{"formula": "ScAgF₄", "sg": "P4/mmm", "xc": "r2SCAN+D3(BJ)-ATM", "cell volume V [Å³]": 75.24, "number of formula units Z": 1}
{"formula": "Cu2RhO2F", "sg": "P2/m", "xc": "DFT-r2SCAN", "volume of the unit cell (24 atoms) [Å³]": 295.9}